First-principles data

## Ca3Al2As4 (space group C2/c)
DFT-r2SCAN results
centroid of the Ca-projected phonon DOS: 159 cm^-1
centroid of the Al-projected phonon DOS: 288 cm^-1
centroid of the As-projected phonon DOS: 151 cm^-1

## triclinic CaSi2O5
DFT-r2SCAN results
centroid of the Ca-projected phonon DOS: 225 cm^-1
centroid of the Si-projected phonon DOS: 556 cm^-1
centroid of the O-projected phonon DOS: 536 cm^-1

## WN (space group Pm-3m)
DFT-r2SCAN results
centroid of the W-projected phonon DOS: 147 cm^-1
centroid of the N-projected phonon DOS: 582 cm^-1

## Ba7Ag(BO3)6 (space group P-1)
DFT-r2SCAN results
⟨ω_ph⟩: 426 cm^-1
Debye temp. (from avg. phonon frequency): 818 K
width of the widest forbidden frequency range between phonon bands: 220 cm^-1
vibrational zero-point energy: 79.3 meV atom⁻¹
gravimetric heat capacity at constant volume (298 K): 0.399 J/(g K)

## YCo2Si2 (space group I4/mmm)
DFT-r2SCAN results
centroid of the Y-projected phonon DOS: 155 cm^-1
centroid of the Co-projected phonon DOS: 239 cm^-1
centroid of the Si-projected phonon DOS: 346 cm^-1

## Sr2Ta2O7 (space group C2/m)
DFT-r2SCAN results
centroid of the Sr-projected phonon DOS: 151 cm^-1
centroid of the Ta-projected phonon DOS: 185 cm^-1
centroid of the O-projected phonon DOS: 430 cm^-1

## Ba3Te2S (space group P-3m1)
r2SCAN+rVV10 results
centroid of the Ba-projected phonon DOS: 84 cm^-1
centroid of the Te-projected phonon DOS: 86 cm^-1
centroid of the S-projected phonon DOS: 158 cm^-1

## skutterudite RhP3
DFT-r2SCAN results
⟨ω_ph⟩: 314 cm^-1
Debye temp. (from avg. phonon frequency): 602 K
width of the widest forbidden frequency range between phonon bands: 28 cm^-1
vibrational zero-point energy: 58.3 meV atom⁻¹
gravimetric heat capacity at constant volume (298 K): 0.417 J/(g K)

## FeZr3F15 (space group R-3c)
r2SCAN+U results
centroid of the Fe-projected phonon DOS: 274 cm^-1
centroid of the Zr-projected phonon DOS: 251 cm^-1
centroid of the F-projected phonon DOS: 311 cm^-1

## Pu2Pd2In (space group P4/mbm)
DFT-r2SCAN results
centroid of the Pu-projected phonon DOS: 73 cm^-1
centroid of the Pd-projected phonon DOS: 97 cm^-1
centroid of the In-projected phonon DOS: 91 cm^-1

## Cu2MnSiSe4 (space group Pmn21)
DFT-r2SCAN results
centroid of the Cu-projected phonon DOS: 118 cm^-1
centroid of the Mn-projected phonon DOS: 153 cm^-1
centroid of the Si-projected phonon DOS: 350 cm^-1
centroid of the Se-projected phonon DOS: 158 cm^-1

## PbReO4Cl (space group Pmn21)
DFT-r2SCAN results
centroid of the Pb-projected phonon DOS: 57 cm^-1
centroid of the Re-projected phonon DOS: 195 cm^-1
centroid of the O-projected phonon DOS: 456 cm^-1
centroid of the Cl-projected phonon DOS: 133 cm^-1

## rock-salt RbCl (space group Fm-3m)
r2SCAN+rVV10 results
centroid of the Rb-projected phonon DOS: 76 cm^-1
centroid of the Cl-projected phonon DOS: 119 cm^-1

## Pt2Te (space group P6_3/mmc)
DFT-r2SCAN results
centroid of the Pt-projected phonon DOS: 108 cm^-1
centroid of the Te-projected phonon DOS: 128 cm^-1

## Cu2ZnO4 (space group Fd-3m)
DFT-r2SCAN results
centroid of the Cu-projected phonon DOS: 265 cm^-1
centroid of the Zn-projected phonon DOS: 186 cm^-1
centroid of the O-projected phonon DOS: 459 cm^-1

## Sr2CaMoO6 (space group P2_1/c)
DFT-r2SCAN results
centroid of the Sr-projected phonon DOS: 126 cm^-1
centroid of the Ca-projected phonon DOS: 259 cm^-1
centroid of the Mo-projected phonon DOS: 261 cm^-1
centroid of the O-projected phonon DOS: 393 cm^-1

## AgWSbO6 (space group P-31c)
DFT-r2SCAN results
centroid of the Ag-projected phonon DOS: 74 cm^-1
centroid of the W-projected phonon DOS: 168 cm^-1
centroid of the Sb-projected phonon DOS: 220 cm^-1
centroid of the O-projected phonon DOS: 458 cm^-1

## CaMn2SnO6 (space group R3)
r2SCAN+U results
centroid of the Ca-projected phonon DOS: 229 cm^-1
centroid of the Mn-projected phonon DOS: 266 cm^-1
centroid of the Sn-projected phonon DOS: 205 cm^-1
centroid of the O-projected phonon DOS: 424 cm^-1

## SrSc4Si5O17 (space group P21/m)
DFT-r2SCAN results
centroid of the Sr-projected phonon DOS: 123 cm^-1
centroid of the Sc-projected phonon DOS: 285 cm^-1
centroid of the Si-projected phonon DOS: 591 cm^-1
centroid of the O-projected phonon DOS: 499 cm^-1

## MnV2Se2S2 (space group C2/m)
DFT-r2SCAN results
⟨ω_ph⟩: 196 cm^-1
Debye temp. (from avg. phonon frequency): 377 K
width of the widest forbidden frequency range between phonon bands: 0 cm^-1
vibrational zero-point energy: 36.5 meV atom⁻¹
gravimetric heat capacity at constant volume (298 K): 0.424 J/(g K)

## Ba3Ta2MoO9 (space group P-3m1)
r2SCAN+U results
⟨ω_ph⟩: 301 cm^-1
Debye temp. (from avg. phonon frequency): 577 K
width of the widest forbidden frequency range between phonon bands: 80 cm^-1
vibrational zero-point energy: 55.9 meV atom⁻¹
gravimetric heat capacity at constant volume (298 K): 0.302 J/(g K)

## BaSrCuO3 (space group C2/m)
DFT-r2SCAN results
centroid of the Ba-projected phonon DOS: 111 cm^-1
centroid of the Sr-projected phonon DOS: 145 cm^-1
centroid of the Cu-projected phonon DOS: 213 cm^-1
centroid of the O-projected phonon DOS: 334 cm^-1

## BaSi7N10 (space group Pc)
DFT-r2SCAN results
centroid of the Ba-projected phonon DOS: 72 cm^-1
centroid of the Si-projected phonon DOS: 542 cm^-1
centroid of the N-projected phonon DOS: 657 cm^-1

## RuB (space group P-6m2)
DFT-r2SCAN results
centroid of the Ru-projected phonon DOS: 242 cm^-1
centroid of the B-projected phonon DOS: 538 cm^-1